Calculated properties

With MACE-MPA-0 (machine-learned potential), we obtain for monoclinic CoNi₃Al₂ [P2/m] a lowest optical-branch frequency at the BZ center (negative for an imaginary mode) of 98.77 cm-1.
With r2SCAN meta-GGA, we obtain for rhombohedral ordered In₀.₂Al₀.₈N [R-3m] a lowest optical-branch frequency at the BZ center (negative for an imaginary mode) of 121.7 cm-1, an average κ_L at 300 K of 18.02 W/(m K), a phonon thermal conductivity perpendicular to the c-axis at 300 K of 21.02 W/(m K), a κ_ph ∥ c at 300 K of 12.01 W/(m K) and an isotropic average of the lattice thermal conductivity tensor at 300 K in the absence of isotopic disorder of 18.04 W/(m K).
Calculations on 1T-PdS₂ [P-3m1] with HSE06+D3(BJ) yield a lowest optical-branch frequency at the BZ center (negative for an imaginary mode) of 279.1 cm-1.
Calculations on Zn2CdHgS3Se [Amm2] (+2.25% biaxial strain in the (100) plane, other dimensions held) with r2SCAN meta-GGA yield a lowest optical-branch frequency at the BZ center (negative for an imaginary mode) of 29.10 cm-1.